HSE06 run on Ca₆HfO₈ (calcium hafnium oxide) in Fm3̄m finished: high-frequency dielectric constant = 3.20, optical refractive index = 1.79, double refraction = 0.000, sub-bandgap reflectance = 0.080, electronic polarizability α_e = 21.9 Å³ per formula unit
r2SCAN run on double perovskite Sr₂CdTeO₆ finished: high-frequency dielectric constant = 3.85, lattice contribution to the static dielectric constant = 9.88, optical refractive index = 1.96, double refraction = 0.008, sub-bandgap reflectance = 0.106, electronic polarizability α_e = 16.0 Å³ per formula unit
r2SCAN+U run on W₂O₃(PO₄)₂ in R3̄m finished: high-frequency dielectric constant = 4.93, minimum optical vibrational frequency = 32 cm^-1, ω_max(Γ) with LO–TO splitting = 1352 cm^-1, largest principal refractive index = 2.29, maximum principal value of the tungsten Born effective charge tensor = 10.57 e
r2SCAN and r2SCAN+rVV10 run on RhSF in P3m1 finished: high-frequency dielectric constant = 8.77, lattice contribution to the static dielectric constant = 4.52, optical refractive index = 2.96, double refraction = 1.320, sub-bandgap reflectance = 0.245, electronic polarizability α_e = 7.71 Å³ per formula unit
r2SCAN and r2SCAN+rVV10 run on Ag2InGaTe4 in I-4 finished: high-frequency dielectric constant = 9.82, lattice contribution to the static dielectric constant = 2.27, optical refractive index = 3.13, double refraction = 0.027, sub-bandgap reflectance = 0.266, electronic polarizability α_e = 45.3 Å³ per formula unit
r2SCAN run on BaInAlF₆ (barium indium aluminum fluoride) in P3m1 finished: high-frequency dielectric constant = 2.83, lattice contribution to the static dielectric constant = 18.9, optical refractive index = 1.68, double refraction = 0.046, sub-bandgap reflectance = 0.065, electronic polarizability α_e = 11.8 Å³ per formula unit
HSE06 run on cubic perovskite CsCaBr₃ in Pm3̄m finished: high-frequency dielectric constant = 2.87, optical refractive index = 1.69, double refraction = 0.000, sub-bandgap reflectance = 0.066, electronic polarizability α_e = 16.6 Å³ per formula unit
r2SCAN run on Na3AlP2 in Ibam finished: high-frequency dielectric constant = 5.69, lattice contribution to the static dielectric constant = 9.19, optical refractive index = 2.38, double refraction = 0.204, sub-bandgap reflectance = 0.167, electronic polarizability α_e = 19.5 Å³ per formula unit
HSE06 run on Mg4MnTe4Se in I-4 finished: high-frequency dielectric constant = 5.05, optical refractive index = 2.25, double refraction = 0.001, sub-bandgap reflectance = 0.148, electronic polarizability α_e = 43.0 Å³ per formula unit
r2SCAN and r2SCAN+rVV10 run on Tl₄SiS₄ in Cc finished: high-frequency dielectric constant = 7.24, lattice contribution to the static dielectric constant = 19.4, optical refractive index = 2.69, double refraction = 0.128, sub-bandgap reflectance = 0.210, electronic polarizability α_e = 39.1 Å³ per formula unit
r2SCAN and r2SCAN+rVV10 run on chalcopyrite-ordered InGaAs₂ finished: high-frequency dielectric constant = 12.3, lattice contribution to the static dielectric constant = 2.48, optical refractive index = 3.51, double refraction = 0.016, sub-bandgap reflectance = 0.309, electronic polarizability α_e = 19.0 Å³ per formula unit
r2SCAN run on Mg₂Te₃O₈ in C2/c finished: high-frequency dielectric constant = 3.69, lattice contribution to the static dielectric constant = 11.2, optical refractive index = 1.92, double refraction = 0.258, sub-bandgap reflectance = 0.099, electronic polarizability α_e = 21.4 Å³ per formula unit